Calculated properties

| Crystal | Symmetry | Method | Result |
|---|---|---|---|
| LaRh4Zn8 | I4/mmm | r²SCAN | unscreened free-carrier plasma energy ħω_p 4.42 eV; minimum unscreened ħω_p over polarizations 2.96 eV; lowest volume plasmon energy E_p 13.22 eV; plasmonic FOM (−Re ε/Im ε) at 633 nm 0.28; opaque-surface solar absorptance α_sol 37 %; visible light transmittance of a 10 nm film 31 % |
| BiTeO4 | C2, monoclinic | r²SCAN shifted to the HSE06 gap | refractive index at 589 nm for light polarized along b 2.28; index of refraction for c-polarized light (589 nm) 2.29; refractive index n at 589 nm for polarisation normal to (100) 2.40 |